Simulation summary

Rb3Ac3PuS8 (R-3m); DFT-HSE06; calculated energy band gap: 2.02 eV
YC2 deposited on ZnO(0001); r2SCAN with HSE06 band edges (remark: this method failed its lab check); barrier height Φ_Bn: -0.20 eV; barrier height Φ_Bp: 2.70 eV
Ba2BiCmO6 (P21/c); DFT-r2SCAN; electron effective mass perpendicular to the ab plane: 0.36 m0; effective electron mass in the b direction: 0.40 m0; effective mass of electrons along the crystallographic a axis: 0.42 m0
Hf6ZnSe2 (P-62m); DFT-r2SCAN; average partial charge on hafnium by Bader partitioning: 0.80 e; average partial charge on zinc by Bader partitioning: -1.46 e; average partial charge on selenium by Bader partitioning: -1.66 e
RbMnSe2 (C2/c); DFT-PBEsol; DOS within ~0.4 eV of E_F: 0.632 states/eV per atom; largest local magnetic moment (spin contribution): 2.794 Bohr magnetons
Rh(111) on Ta2O5(100) (B-type pentoxide structure); r2SCAN+rVV10; interfacial separation: 2.00 Å
KCa3N12 (P6/mmm); DFT-r2SCAN; shear modulus G: 34 GPa; E: 86 GPa
LaTiNbIr2 (I-4m2); DFT-r2SCAN; calculated band gap in the presence of spin-orbit coupling: 0.00 eV